DFT results

N2 Ta1 Zr3 (space group Cmcm, orthorhombic) by DFT-r2SCAN => wavelength (dip in reflectance) 620 nm, reflectance (dip in reflectance) 43 %
Cu1 In3 (space group Pnma, orthorhombic) by DFT-r2SCAN => volume 21.7 Å³ per atom
D019 Ni3Sn, 600 K by DFT-r2SCAN (remark: metallic, and in good metals electrons carry most of the heat; by r2SCAN, their part is 64 W/(m K) at 300 K; the lattice part leaves out scattering by electrons, so may be too high) => lattice thermal conductivity (a) 3.0 W/(m K), lattice thermal conductivity (b) 3.0 W/(m K), lattice thermal conductivity (c) 3.9 W/(m K)
Ba1 Ge4 Rh2 S6 (space group Pbca, orthorhombic) by DFT-HSE06 => computed least direct gap 2.06 eV, computed band gap with spin-orbit coupling 2.05 eV
Ag2 Ge3 Li3 (space group Pn-3m, cubic), electrons in the conduction band by r2SCAN + SOC (remark: The undoped crystal's own electrons and holes change the coefficient by 10 μV/K or more up to 10²¹ per cm³ at 300 K, up to 10²¹ at 600 K and up to 10²¹ at 900 K, and the second set's often at heavier doping and lower temperature too. Those values hang on the overlap, and on giving electrons and holes the same relaxation time. r2SCAN can close a real gap. HSE06 gives these bands no gap) => Seebeck coefficient at 300 K (doping 1e+18 per cm³) -22 μV/K, Seebeck coefficient at 300 K (doping 1e+19 per cm³) -22 μV/K, Seebeck coefficient at 300 K (doping 1e+20 per cm³) -22 μV/K, Seebeck coefficient at 300 K (doping 1e+21 per cm³) -14 μV/K
MnIr2Sn (space group Fm-3m) by DFT-PBEsol => volume 15.3 Å³ per atom
C5 Ta2 Zr3 (space group R-3m, rhombohedral), interstitial boron (B_i) by DFT-r2SCAN => binding energy of one added B atom -2.62 eV, volume that one added B atom takes up 8.3 Å³, change of the cell's net moment with one B atom added 0.00 μB
monoclinic NbTe2(10-1) on a trigonal CaCd2Sb2(10-11) substrate by r2SCAN+rVV10 (remark: this method failed a lab check: work of separation) => work of separation 0.31 J/m²
Ga1 Hf1 Ir2 (space group I4/mmm, tetragonal) by DFT-PBEsol => density 17.08 g/cm³, energy above competing phases -4 meV/atom, states at Fermi level 0.22 per eV per atom
BNbO4 (space group I-4), on the lattice of BVO4 by SCAN => computed smallest direct gap 4.857 eV
Cl6 Ga1 In1 Mn1 (space group P312, trigonal) by MS2 => hole mass (harmonic mean over directions) 0.943 m_e, largest spin moment on one atom 4.391 μB
Ge2 O6 Rb2 Zn1 (space group C2221, orthorhombic) by DFT-r2SCAN => hole mass (along c) 3.0 m_e, hole mass (along a) 7.6 m_e, hole mass (along b) 20 m_e
Al1 As1 Cd1 Se1 (space group R3m, rhombohedral), arsenic-on-selenium antisite (AsSe) by DFT-HSE06 (remark: further charges may be stable) => transition level above valence band (0/-1) 0.59 eV, transition level below conduction band (0/-1) 1.42 eV
zinc-blende AlN, temperature: 300, grain: 20 by Boltzmann equation in r2SCAN => mean lattice thermal conductivity at 300 K by the Boltzmann equation in r2SCAN 312.79 W/(m K), lattice thermal conductivity in its worst direction at 300 K by the Boltzmann equation in r2SCAN 312.79 W/(m K), ratio of the best direction's lattice thermal conductivity to the worst's at 300 K by the Boltzmann equation in r2SCAN 1.00, mean width of the phonons, as a share of their frequency, at 300 K by the Boltzmann equation in r2SCAN 0.18 %, share of the lattice thermal conductivity that is tunnelling between modes at 300 K by the Boltzmann equation in r2SCAN 0.56 %, mean lattice thermal conductivity in r2SCAN at 300 K in grains of 20 nm 39.7 W/(m K) [measured: AlN (wurtzite, P63mc): thermal conductivity = 2.85 W/(cm K) (300 K, highest measured value)]
Ir1 Pd1 Zn5 (space group P4/mmm, tetragonal) by DFT-r2SCAN => unscreened plasma energy of free electrons 7.00 eV, least unscreened plasma energy over polarisations 6.35 eV, lowest plasmon 13.46 eV, plasmonic quality −ε1/ε2 at 633 nm 0.76, sunlight absorbed by an opaque piece 30 %, daylight through a 10 nm film 33 %
Co1 Mn1 Ti1(111) surface (space group Cmcm, orthorhombic) by DFT-r2SCAN => work function 3.97 eV